First-principles data

According to r2SCAN+rVV10, Rb₃Sb₂Br₉ (P3̄m1, no. 164) has a density of 4.07 g/cm³.